Computed values

[r²SCAN+U+rVV10 shifted to the HSE06 gap] Cs3MgMn2Cl9 (R3m): zero-frequency electronic refractive index = 1.73, clamped-ion dielectric permittivity ε(∞) = 2.98, refractive index at 589 nm = 1.75, birefringence in the long-wavelength limit = 0.010, refractive-index anisotropy at 589 nm = 0.011, constringence = 47
[r²SCAN+U shifted to the HSE06 gap] Rb2NiRhF6 (I4/mmm): zero-frequency electronic refractive index = 1.64, clamped-ion dielectric permittivity ε(∞) = 2.68, refractive index at 589 nm = 1.67, birefringence in the long-wavelength limit = 0.024, refractive-index anisotropy at 589 nm = 0.049, constringence = 17
[r²SCAN+rVV10 shifted to the HSE06 gap] At1 Br1 F2 Ra2 (P4mm): zero-frequency electronic refractive index = 1.88, clamped-ion dielectric permittivity ε(∞) = 3.53, refractive index at 589 nm = 1.92, birefringence in the long-wavelength limit = 0.015, refractive-index anisotropy at 589 nm = 0.017, constringence = 30
[r²SCAN shifted to the HSE06 gap] Cu2 Gd1 O2 Te2 Y1 (P4mm): zero-frequency electronic refractive index = 2.80, clamped-ion dielectric permittivity ε(∞) = 7.84, refractive index at 589 nm = 3.09, birefringence in the long-wavelength limit = 0.032, refractive-index anisotropy at 589 nm = 0.077, threshold energy for direct absorption of 1 per micrometer = 2.36 eV